Calculated properties

compound, space group, method, remark, result, measured
Tb3Mn3Ga2Si, P-62m, r2SCAN, -, phonon contribution to the entropy (T = 50 K) 36.0 J/(mol K); phonon contribution to the entropy (T = 100 K) 117.9 J/(mol K); phonon contribution to the entropy (T = 200 K) 245.7 J/(mol K); phonon contribution to the entropy (T = 298 K) 328.5 J/(mol K); phonon contribution to the entropy (T = 600 K) 482.4 J/(mol K); phonon contribution to the entropy (T = 1000 K) 595.8 J/(mol K), -
CaSc4Sb5 (calcium scandium antimonide), Immm, r²SCAN+rVV10, -, energy above the convex hull 41 meV atom⁻¹; cohesive energy (E_coh) 4.39 eV atom⁻¹; DOS at E_F 0.22 per eV per atom; γ_band 5.3 mJ/(mol K²); ρ 5.23 g/cm^3; formation enthalpy with spin-orbit coupling -1.085 eV atom⁻¹, -
fcc Ru, -, PBEsol+DMFT, -, Sommerfeld coefficient γ 3.147 mJ/(mol K²), "Ru (A3, P63/mmc): Sommerfeld coefficient 2.8 mJ/(mol K²)"
Ca2AuZn, P21/m, r2SCAN, -, energy above the convex hull 21 meV atom⁻¹; cohesive energy (E_coh) 2.83 eV atom⁻¹; DOS at E_F 0.67 per eV per atom; γ_band 6.28 mJ/(mol K²); ρ 5.54 g/cm^3; formation enthalpy with spin-orbit coupling -0.578 eV atom⁻¹, -
CuAl with 2 of 10 Cu atoms replaced by Ni and 2 of 10 Al atoms by Pb, -, r2SCAN, it fails the test of stability, relative formation volume -2.98 %; enthalpy of formation -0.166 eV/atom; formation energy relative to competing phases 0.15 eV/atom, -
Gd-Mg compound Gd5Mg3, P4/mmm, r2SCAN, -, energy above the convex hull 5 meV atom⁻¹; cohesive energy (E_coh) 3.22 eV atom⁻¹; DOS at E_F 0.70 per eV per atom; γ_band 13.20 mJ/(mol K²); ρ 5.96 g/cm^3, -
Nb-Mn compound Nb5Mn, P4/mmm, PBEsol+DMFT, -, Sommerfeld coefficient γ 15.102 mJ/(mol K²), -
La5Ge3Se, P6_3/mcm, r2SCAN, -, energy above the convex hull 94 meV atom⁻¹; cohesive energy (E_coh) 4.94 eV atom⁻¹; DOS at E_F 0.56 per eV per atom; γ_band 11.97 mJ/(mol K²); ρ 6.28 g/cm^3, -
In-Sn-Bi compound In7SnBi2, P-1, r²SCAN+rVV10, -, energy above the convex hull 40 meV atom⁻¹; cohesive energy (E_coh) 2.68 eV atom⁻¹; DOS at E_F 0.45 per eV per atom; γ_band 10.6 mJ/(mol K²); ρ 8.04 g/cm^3; formation enthalpy with spin-orbit coupling 0.022 eV atom⁻¹, -
Sc-Mg compound Sc3Mg8, R-3m, r2SCAN, -, energy above the convex hull 13 meV atom⁻¹; cohesive energy (E_coh) 2.36 eV atom⁻¹; DOS at E_F 0.56 per eV per atom; γ_band 14.5 mJ/(mol K²); ρ 2.20 g/cm^3, -
Sc2NiAl, P4/mmm, PBEsol+DMFT, -, Sommerfeld coefficient γ 6.956 mJ/(mol K²), -
Sc-Zr-Zn compound ScZrZn3, Cmcm, r2SCAN, -, energy above the convex hull 50 meV atom⁻¹; cohesive energy (E_coh) 3.16 eV atom⁻¹; DOS at E_F 0.74 per eV per atom; γ_band 8.75 mJ/(mol K²); ρ 6.20 g/cm^3, -
YPd3Al2, P63/mmc, r2SCAN, -, energy above the convex hull 0.0 meV atom⁻¹; cohesive energy (E_coh) 4.90 eV atom⁻¹; DOS at E_F 0.37 per eV per atom; γ_band 5.22 mJ/(mol K²); ρ 7.45 g/cm^3, -
RuSb (ruthenium antimonide), Pnma, r2SCAN, -, molar heat capacity at constant volume at 50 K 15.4 J/(mol K); molar heat capacity at constant volume at 100 K 33.8 J/(mol K); molar heat capacity at constant volume at 200 K 44.8 J/(mol K); molar heat capacity at constant volume at 298 K 47.4 J/(mol K); molar heat capacity at constant volume at 600 K 49.2 J/(mol K); molar heat capacity at constant volume at 1000 K 49.6 J/(mol K), -
rock-salt LuS, Fm-3m, r2SCAN, -, phonon contribution to the entropy (T = 50 K) 10.2 J/(mol K); phonon contribution to the entropy (T = 100 K) 26.0 J/(mol K); phonon contribution to the entropy (T = 200 K) 50.8 J/(mol K); phonon contribution to the entropy (T = 298 K) 68.4 J/(mol K); phonon contribution to the entropy (T = 600 K) 101.8 J/(mol K); phonon contribution to the entropy (T = 1000 K) 126.8 J/(mol K), -
SrSbF5, P2_1/c, r2SCAN, -, phonon contribution to the entropy (T = 50 K) 30.1 J/(mol K); phonon contribution to the entropy (T = 100 K) 77.0 J/(mol K); phonon contribution to the entropy (T = 200 K) 156.1 J/(mol K); phonon contribution to the entropy (T = 298 K) 214.2 J/(mol K); phonon contribution to the entropy (T = 600 K) 327.6 J/(mol K); phonon contribution to the entropy (T = 1000 K) 415.1 J/(mol K), -
LiTa3O8, P21/c, r2SCAN, -, molar heat capacity at constant volume at 50 K 32 J/(mol K); molar heat capacity at constant volume at 100 K 89 J/(mol K); molar heat capacity at constant volume at 200 K 175 J/(mol K); molar heat capacity at constant volume at 298 K 223 J/(mol K); molar heat capacity at constant volume at 600 K 275 J/(mol K); molar heat capacity at constant volume at 1000 K 289 J/(mol K), -
Y-Ru-In compound Y3RuIn, Fmmm, r2SCAN, -, energy above the convex hull 26 meV atom⁻¹; cohesive energy (E_coh) 4.66 eV atom⁻¹; DOS at E_F 0.49 per eV per atom; γ_band 5.85 mJ/(mol K²); ρ 6.27 g/cm^3, -
Re2BrCl8, C2/m, r²SCAN+rVV10, -, energy above the convex hull 112 meV atom⁻¹; cohesive energy (E_coh) 3.25 eV atom⁻¹; DOS at E_F 0.41 per eV per atom; γ_band 10.7 mJ/(mol K²); ρ 4.19 g/cm^3; formation enthalpy with spin-orbit coupling -0.703 eV atom⁻¹, -
Cu-Au compound CuAu5, Amm2, r2SCAN, -, energy above the convex hull 35 meV atom⁻¹; cohesive energy (E_coh) 3.49 eV atom⁻¹; DOS at E_F 0.28 per eV per atom; γ_band 3.96 mJ/(mol K²); ρ 17.34 g/cm^3; formation enthalpy with spin-orbit coupling 0.007 eV atom⁻¹, -
Zr2Fe2Ni5, C2/m, r2SCAN, -, energy above the convex hull 36 meV atom⁻¹; cohesive energy (E_coh) 5.20 eV atom⁻¹; DOS at E_F 0.56 per eV per atom; γ_band 11.88 mJ/(mol K²); ρ 8.28 g/cm^3, -
RbPd2O3 (rubidium palladium oxide), R-3m, r2SCAN, -, molar heat capacity at constant volume at 50 K 29.4 J/(mol K); molar heat capacity at constant volume at 100 K 57.0 J/(mol K); molar heat capacity at constant volume at 200 K 97.2 J/(mol K); molar heat capacity at constant volume at 298 K 119.4 J/(mol K); molar heat capacity at constant volume at 600 K 140.4 J/(mol K); molar heat capacity at constant volume at 1000 K 146.4 J/(mol K), -
CaFeTeO6, P312, r²SCAN+U, "Force constants that were fitted to randomly displaced supercells do give a clearly imaginary mode, which these waves may have missed", molar heat capacity at constant volume at 50 K 20.7 J/(mol K); molar heat capacity at constant volume at 100 K 63.0 J/(mol K); molar heat capacity at constant volume at 200 K 128.7 J/(mol K); molar heat capacity at constant volume at 298 K 166.5 J/(mol K); molar heat capacity at constant volume at 600 K 206.1 J/(mol K); molar heat capacity at constant volume at 1000 K 217.8 J/(mol K), -
Ca4MnTiO8 (calcium manganese titanium oxide), P-1, "harmonic phonons in HSE06 (as a correction to r²SCAN's, with PBEsol+U's Born charges)", -, "HSE06 vibrational entropy S_vib at 298 K 276 J/(mol K); lattice heat capacity at 298 K from HSE06 harmonic phonons 274 J/(mol K); HSE06 ratio of the top to the bottom of the first phonon gap (1 if gapless) 1.04; highest Γ-point phonon frequency without LO-TO splitting (HSE06) 855 cm⁻¹; frequency of the most unstable phonon mode in HSE06 (negative, or 0 if all modes are stable) 0 cm⁻¹; lowest HSE06 optical phonon frequency at Γ (negative if imaginary) 105 cm⁻¹", -